{"compound": "Sc8CoNi2", "space_group": "C2/m", "method": "r2SCAN+rVV10", "remark": "the magnetic order is undecided", "magnetic moment [μB/formula unit]": 0.14}
{"compound": "SrSiTeO6", "space_group": "P-31c", "method": "DFT-r2SCAN", "magnetic moment [μB/formula unit]": 0.00}
{"compound": "Fe5Pt", "space_group": "R-3m", "method": "DFT-PBEsol", "remark": "not the ground state", "magnetic moment [μB/formula unit]": 13.50}
{"compound": "TiCo4Au", "space_group": "F-43m", "method": "PBEsol+SOC", "remark": "doubtful", "magnetic moment [μB/formula unit]": 4.77}
{"compound": "Sr2ScO4", "space_group": "I4/mmm", "method": "DFT-r2SCAN", "magnetic moment [μB/formula unit]": 1.00}
{"compound": "KGa5N5H", "space_group": "P3m1", "method": "DFT-HSE06", "magnetic moment [μB/formula unit]": 0.00}
{"compound": "SrNi2Cr2O8", "space_group": "P1", "method": "DFT-r2SCAN", "remark": "another spin order may be lower", "magnetic moment [μB/formula unit]": 6.01}
{"compound": "HfTi3", "space_group": "Pmmn", "method": "DFT-r2SCAN", "magnetic moment [μB/formula unit]": 0.00}
{"compound": "PbZnO3", "space_group": "R-3", "method": "DFT-r2SCAN", "magnetic moment [μB/formula unit]": 0.00}
{"compound": "Bi2MgO4", "space_group": "R-3m", "method": "r2SCAN+rVV10", "magnetic moment [μB/formula unit]": 0.00}
{"compound": "Ba7HgTe6", "space_group": "C2/m", "method": "DFT-PBE", "magnetic moment [μB/formula unit]": 1.41}
{"compound": "Ca2AgAsSe", "space_group": "P-6m2", "method": "DFT-r2SCAN", "magnetic moment [μB/formula unit]": 0.00}
{"compound": "Li2Lu3HfTa2O11N", "space_group": "P1", "method": "DFT-r2SCAN", "magnetic moment [μB/formula unit]": 0.00}
{"compound": "NaCr3O8", "space_group": "C2/m", "method": "r2SCAN+U", "magnetic moment [μB/formula unit]": 0.00}
{"compound": "Eu3UO7", "space_group": "P-1", "method": "DFT-r2SCAN", "magnetic moment [μB/formula unit]": 19.00}
{"compound": "LiPbSb2", "space_group": "P4/nmm", "method": "r2SCAN+rVV10", "magnetic moment [μB/formula unit]": 0.00}
{"compound": "EuTc5H4", "space_group": "Cmmm", "method": "DFT-r2SCAN", "magnetic moment [μB/formula unit]": 5.98}
{"compound": "Fe8CoNi3", "space_group": "P-3m1", "method": "DFT-PBE", "remark": "another spin order may be lower", "magnetic moment [μB/formula unit]": 21.77}
{"compound": "Sr2MnPd3Sb4", "space_group": "P-4m2", "method": "DFT-r2SCAN", "magnetic moment [μB/formula unit]": 0.00}
{"compound": "Li3VSe4", "space_group": "P-43m", "method": "r2SCAN+rVV10", "magnetic moment [μB/formula unit]": 0.00}
{"compound": "Eu2AgCuSb2", "space_group": "P-6m2", "method": "SCAN", "remark": "another spin order may be lower", "magnetic moment [μB/formula unit]": 14.01}
{"compound": "VTc2Si", "space_group": "Fm-3m", "method": "DFT-r2SCAN", "magnetic moment [μB/formula unit]": 0.00}
{"compound": "CaPdSi", "space_group": "Pnma", "method": "DFT-PBE", "magnetic moment [μB/formula unit]": 0.00}
{"compound": "Si2Te", "space_group": "Cmcm", "method": "DFT-HSE06", "magnetic moment [μB/formula unit]": 0.00}